DFT results

NiCu3Al4 (Im-3m) / r²SCAN / formation energy -0.33 eV/atom